Calculations on Sc3InO [Pm-3m] with r²SCAN yield a conventional cell volume of 87.15 Å³ and a number of formula units Z of 1. Calculations on Li2SnN2 (lithium tin nitride) [P-3m1, #164] with SevenNet-l3i5+D3(BJ) (machine-learned potential) yield a volume of the unit cell of 49.79 Å³, a number of formula units Z of 1 and a volume per atom of 9.957 Å³. Calculations on the Ca-In compound Ca9In4 [I4/m, #87] with r²SCAN yield a volume of the unit cell (26 atoms) of 859.6 Å³. With GGA-PBEsol, we obtain for In3ScN4 [R3m] a unit-cell volume (hexagonal axes, 24 atoms) of 363.2 Å³. With HSE, we obtain for Cd5OS4 [I-4m2] a unit cell volume of 465.2 Å³ and a number of formula units Z of 2. With GGA-PBEsol, we obtain for ordered Sn0.25Ge0.25Si0.5O2 [Pmmm, #47] a conventional cell volume (12 atoms) of 113.2 Å³. Calculations on CaTaN2 (calcium tantalum nitride) [I4_1/amd, #141] with PET-OMAD-S (machine-learned potential) yield a conventional cell volume (16 atoms) of 186.4 Å³. With r2SCAN+U, we obtain for AgCuCd2F8 (silver copper cadmium fluoride) [P-1, #2] a unit-cell volume (12 atoms) of 154.7 Å³ and a volume per atom of 12.89 Å³. Calculations on Nb4AsP3 [P1] with PET-MAD-S 1.6 (machine-learned potential) yield a unit-cell volume of 262.0 Å³ and a number of atoms in the cell of 16. With r²SCAN, we obtain for Hf5Ta3N12 [R-3] a volume of the conventional unit cell (hexagonal axes) of 1476 Å³, a number of formula units Z of 6 and a volume per atom of 12.30 Å³. Calculations on the Pd-Sn compound Pd4Sn [P2/m, #10] with GGA-PBEsol yield a volume of the unit cell of 85.16 Å³ and a number of atoms in the cell of 5. With r2SCAN+rVV10, we obtain for Cu4NbS4Cl [I-4, #82] a conventional cell volume (20 atoms) of 380.8 Å³ and a volume per atom of 19.04 Å³. Calculations on InAl3P3As [Pmm2] with r2SCAN+D4 yield a unit cell volume (8 atoms) of 176.9 Å³. Calculations on Na2ScSbS4 [P2/m, #10] with HSE yield a volume of the conventional unit cell of 171.7 Å³ and a number of formula units Z of 1. With SevenNet-l3i5 (machine-learned potential), we obtain for α-GeTe [R3m, #160] a cell volume (hexagonal axes, Z = 3) of 170.6 Å³. With r²SCAN, we obtain for Mo6BC3 [Amm2, #38] a conventional cell volume of 222.0 Å³ and a number of atoms in the cell of 20.